With HSE06 with spin–orbit coupling, we obtain for Ca₂Zn₂As₃ [#12] an intrinsic Seebeck coefficient at 600 K of -23 μV/K and an intrinsic Seebeck coefficient at 900 K of 34 μV/K.

With r²SCAN with spin–orbit coupling, we obtain for SrCuSbTe₃ [#11] (remark: The undoped crystal's own electrons and holes change the coefficient by 10 μV/K or more up to 10¹⁹ per cm³ at 600 K and up to 10²⁰ at 900 K, and the second set's often at heavier doping and lower temperature too. Those values, of which some even have their sign reversed, hang on the gap, and on giving electrons and holes the same relaxation time. r2SCAN usually makes a gap too narrow. HSE06 gives these bands a gap of 0.89 eV) a thermopower S (undoped, best-conducting direction, 300 K) of -252 μV/K, a thermopower S (undoped, best-conducting direction, 600 K) of -89 μV/K, a thermopower S (undoped, best-conducting direction, 900 K) of -37 μV/K, a Seebeck coefficient α without doping (second most conductive axis, T = 300 K) of -796 μV/K, a Seebeck coefficient α without doping (second most conductive axis, T = 600 K) of -469 μV/K and a Seebeck coefficient α without doping (second most conductive axis, T = 900 K) of -366 μV/K.

With r²SCAN with spin–orbit coupling, we obtain for Ag₅ScF₈ [#5] (remark: The undoped crystal's own electrons and holes change the coefficient by 10 μV/K or more up to 10¹⁹ per cm³ at 900 K, and the second set's often at heavier doping and lower temperature too. Those values, of which some even have their sign reversed, hang on the gap, and on giving electrons and holes the same relaxation time. r2SCAN usually makes a gap too narrow. HSE06 gives these bands a gap of 2.71 eV; The holes are so heavy that they may hop rather than move in bands, which the calculation assumes) an intrinsic Seebeck coefficient at 900 K of -710 μV/K.

With r²SCAN with spin–orbit coupling, we obtain for TlSmSe₂ [#166] a thermoelectric power of the undoped crystal parallel to the a axis at 900 K of 23 μV/K and an intrinsic Seebeck coefficient along the c axis at 900 K of 788 μV/K.

Calculations on Mg₄GeSi [#123] with r²SCAN with spin–orbit coupling (remark: The undoped crystal's own electrons and holes change the coefficient by 10 μV/K or more up to 10¹⁹ per cm³ at 600 K and up to 10²⁰ at 900 K, and the second set's often at heavier doping and lower temperature too. Those values hang on the gap, and on giving electrons and holes the same relaxation time. r2SCAN usually makes a gap too narrow. HSE06 gives these bands a gap of 0.39 eV) yield a thermoelectric power of the undoped crystal parallel to the a axis at 300 K of -23 μV/K, a thermoelectric power of the undoped crystal parallel to the a axis at 600 K of 11 μV/K, a thermoelectric power of the undoped crystal parallel to the a axis at 900 K of 7 μV/K, an intrinsic Seebeck coefficient along the c axis at 300 K of -143 μV/K, an intrinsic Seebeck coefficient along the c axis at 600 K of -31 μV/K and an intrinsic Seebeck coefficient along the c axis at 900 K of -1 μV/K.

Calculations on Bi₂GeTe₄ [#166] with HSE06 with spin–orbit coupling yield a thermoelectric power of the undoped crystal parallel to the a axis at 300 K of -29 μV/K, a thermoelectric power of the undoped crystal parallel to the a axis at 600 K of 23 μV/K, a thermoelectric power of the undoped crystal parallel to the a axis at 900 K of 28 μV/K, an intrinsic Seebeck coefficient along the c axis at 300 K of 3 μV/K, an intrinsic Seebeck coefficient along the c axis at 600 K of 307 μV/K and an intrinsic Seebeck coefficient along the c axis at 900 K of 306 μV/K.

Calculations on 1T-zirconium(IV) selenide [#164] with HSE06 with spin–orbit coupling yield an intrinsic Seebeck coefficient at 600 K of 12 μV/K and an intrinsic Seebeck coefficient at 900 K of -2 μV/K.

With r²SCAN with spin–orbit coupling, we obtain for In2Se3 [Cc] (remark: The undoped crystal's own electrons and holes change the coefficient by 10 μV/K or more up to 10¹⁸ per cm³ at 900 K, and the second set's often at heavier doping and lower temperature too. Those values hang on the gap, and on giving electrons and holes the same relaxation time. r2SCAN usually makes a gap too narrow. HSE06 gives these bands a gap of 1.43 eV) an intrinsic Seebeck coefficient at 600 K of -604 μV/K and an intrinsic Seebeck coefficient at 900 K of -436 μV/K.

Calculations on K₂PdAs₂ [#63] with HSE06 with spin–orbit coupling yield an intrinsic Seebeck coefficient at 900 K of 30 μV/K.

Calculations on Ca₃Rh(CN)₃ [#176] with HSE06 with spin–orbit coupling yield a thermoelectric power of the undoped crystal parallel to the a axis at 900 K of -503 μV/K and an intrinsic Seebeck coefficient along the c axis at 900 K of -459 μV/K.

With r²SCAN with spin–orbit coupling, we obtain for Ba₂Bi₂S₅ [#12] (remark: The undoped crystal's own electrons and holes change the coefficient by 10 μV/K or more up to 10¹⁸ per cm³ at 900 K, and the second set's often at heavier doping and lower temperature too. Those values hang on the gap, and on giving electrons and holes the same relaxation time. r2SCAN usually makes a gap too narrow. HSE06 gives these bands a gap of 1.28 eV) an intrinsic Seebeck coefficient at 600 K of 133 μV/K and an intrinsic Seebeck coefficient at 900 K of 124 μV/K.

Calculations on SnAs₄Se₇ [#164] with HSE06 with spin–orbit coupling yield a thermoelectric power of the undoped crystal parallel to the a axis at 300 K of -279 μV/K, a thermoelectric power of the undoped crystal parallel to the a axis at 600 K of -169 μV/K and a thermoelectric power of the undoped crystal parallel to the a axis at 900 K of -131 μV/K.

Calculations on hexagonal GeSb2Te4 [R-3m] with r²SCAN with spin–orbit coupling (remark: The undoped crystal's own electrons and holes change the coefficient by 10 μV/K or more up to 10¹⁸ per cm³ at 300 K, up to 10¹⁹ at 600 K and up to 10²⁰ at 900 K, and the second set's often at heavier doping and lower temperature too. Those values hang on the gap, and on giving electrons and holes the same relaxation time. r2SCAN usually makes a gap too narrow. HSE06 gives these bands a gap of 0.21 eV) yield a thermoelectric power of the undoped crystal parallel to the a axis at 300 K of 19 μV/K, a thermoelectric power of the undoped crystal parallel to the a axis at 600 K of 39 μV/K, a thermoelectric power of the undoped crystal parallel to the a axis at 900 K of 26 μV/K, an intrinsic Seebeck coefficient along the c axis at 300 K of 44 μV/K, an intrinsic Seebeck coefficient along the c axis at 600 K of 213 μV/K and an intrinsic Seebeck coefficient along the c axis at 900 K of 165 μV/K.

Calculations on BaBi2Se4 [Cmcm] with HSE06 with spin–orbit coupling yield an intrinsic Seebeck coefficient along the c axis at 600 K of -49 μV/K and an intrinsic Seebeck coefficient along the c axis at 900 K of -16 μV/K.

With HSE06 with spin–orbit coupling, we obtain for ScInS₂ [#160] an intrinsic Seebeck coefficient at 600 K of 119 μV/K and an intrinsic Seebeck coefficient at 900 K of 114 μV/K.

Calculations on Cd₅TeS₄ [#119] with HSE06 with spin–orbit coupling yield an intrinsic Seebeck coefficient at 900 K of -414 μV/K.

Calculations on Cu₂ZrTeSeS [#12] with HSE06 with spin–orbit coupling yield a thermopower S (undoped, best-conducting direction, 600 K) of 328 μV/K, a thermopower S (undoped, best-conducting direction, 900 K) of 231 μV/K, a Seebeck coefficient α without doping (second most conductive axis, T = 600 K) of 518 μV/K, a Seebeck coefficient α without doping (second most conductive axis, T = 900 K) of 397 μV/K, an intrinsic Seebeck coefficient along the least conductive principal axis at 600 K of -514 μV/K and an intrinsic Seebeck coefficient along the least conductive principal axis at 900 K of -388 μV/K.

Calculations on MgHg₂Te₃ [#9] with HSE06 with spin–orbit coupling yield a thermopower S (undoped, best-conducting direction, 600 K) of -464 μV/K, a thermopower S (undoped, best-conducting direction, 900 K) of -304 μV/K, a Seebeck coefficient α without doping (second most conductive axis, T = 600 K) of -463 μV/K, a Seebeck coefficient α without doping (second most conductive axis, T = 900 K) of -301 μV/K, an intrinsic Seebeck coefficient along the least conductive principal axis at 600 K of -463 μV/K and an intrinsic Seebeck coefficient along the least conductive principal axis at 900 K of -304 μV/K.

With HSE06 with spin–orbit coupling, we obtain for GeO [Pmn21] an intrinsic Seebeck coefficient at 900 K of -54 μV/K.

Calculations on molybdenum dinitride (MoN₂) [#187] with r²SCAN with spin–orbit coupling (remark: The undoped crystal's own electrons and holes change the coefficient by 10 μV/K or more up to 10¹⁸ per cm³ at 900 K, and the second set's often at heavier doping and lower temperature too. Those values hang on the gap, and on giving electrons and holes the same relaxation time. r2SCAN usually makes a gap too narrow. HSE06 gives these bands a gap of 1.17 eV) yield an intrinsic Seebeck coefficient at 600 K of 193 μV/K and an intrinsic Seebeck coefficient at 900 K of 141 μV/K.

With HSE06 with spin–orbit coupling, we obtain for BaTeS₂ [#44] a thermoelectric power of the undoped crystal parallel to the a axis at 900 K of 538 μV/K, an undoped b-axis Seebeck coefficient at 900 K of 223 μV/K and an intrinsic Seebeck coefficient along the c axis at 900 K of -522 μV/K.

With HSE06 with spin–orbit coupling, we obtain for CuScZrS₄ [#74] a thermoelectric power of the undoped crystal parallel to the a axis at 600 K of -120 μV/K, a thermoelectric power of the undoped crystal parallel to the a axis at 900 K of -88 μV/K, an undoped b-axis Seebeck coefficient at 600 K of -280 μV/K, an undoped b-axis Seebeck coefficient at 900 K of -164 μV/K, an intrinsic Seebeck coefficient along the c axis at 600 K of -77 μV/K and an intrinsic Seebeck coefficient along the c axis at 900 K of 8 μV/K.

With r²SCAN with spin–orbit coupling, we obtain for Be₂SnGeP₄ [#82] an intrinsic Seebeck coefficient at 600 K of 80 μV/K and an intrinsic Seebeck coefficient at 900 K of 85 μV/K.

Calculations on AgBiP₂S₆ [#2] with HSE06 with spin–orbit coupling yield an intrinsic Seebeck coefficient at 900 K of -391 μV/K.

With HSE06 with spin–orbit coupling, we obtain for SrCd₂As₂ [#164] an intrinsic Seebeck coefficient at 600 K of -471 μV/K and an intrinsic Seebeck coefficient at 900 K of -324 μV/K.

With r²SCAN with spin–orbit coupling, we obtain for α-NaFeO2-type SrHfN₂ [#166] (remark: The undoped crystal's own electrons and holes change the coefficient by 10 μV/K or more up to 10¹⁸ per cm³ at 600 K and up to 10¹⁹ at 900 K, and the second set's often at heavier doping and lower temperature too. Those values, of which some even have their sign reversed, hang on the gap, and on giving electrons and holes the same relaxation time. r2SCAN usually makes a gap too narrow. HSE06 gives these bands a gap of 1.13 eV) a thermoelectric power of the undoped crystal parallel to the a axis at 300 K of -247 μV/K, a thermoelectric power of the undoped crystal parallel to the a axis at 600 K of -180 μV/K, a thermoelectric power of the undoped crystal parallel to the a axis at 900 K of -151 μV/K, an intrinsic Seebeck coefficient along the c axis at 300 K of -730 μV/K, an intrinsic Seebeck coefficient along the c axis at 600 K of -435 μV/K and an intrinsic Seebeck coefficient along the c axis at 900 K of -316 μV/K.

With HSE06 with spin–orbit coupling, we obtain for BiTeSe [#12] an intrinsic Seebeck coefficient along the least conductive principal axis at 300 K of 84 μV/K, an intrinsic Seebeck coefficient along the least conductive principal axis at 600 K of 142 μV/K and an intrinsic Seebeck coefficient along the least conductive principal axis at 900 K of 154 μV/K.

With r²SCAN with spin–orbit coupling, we obtain for SrYAgSe2S [Cmcm] an intrinsic Seebeck coefficient at 900 K of -234 μV/K.

Calculations on Cu₂ZrTe₃ [#12] with HSE06 with spin–orbit coupling yield a thermopower S (undoped, best-conducting direction, 300 K) of 73 μV/K, a thermopower S (undoped, best-conducting direction, 600 K) of 14 μV/K, a thermopower S (undoped, best-conducting direction, 900 K) of -12 μV/K, a Seebeck coefficient α without doping (second most conductive axis, T = 300 K) of 311 μV/K, a Seebeck coefficient α without doping (second most conductive axis, T = 600 K) of 140 μV/K and a Seebeck coefficient α without doping (second most conductive axis, T = 900 K) of 84 μV/K.

With r²SCAN with spin–orbit coupling, we obtain for Ba₆Te₂Se₃S [#12] an intrinsic Seebeck coefficient at 900 K of -508 μV/K.

Calculations on Pb₂Bi₂Se₅ [#164] with HSE06 with spin–orbit coupling yield an intrinsic Seebeck coefficient at 300 K of -146 μV/K.

Calculations on MgCdSi₂P₄ [#82] with r²SCAN with spin–orbit coupling yield an intrinsic Seebeck coefficient at 900 K of -476 μV/K.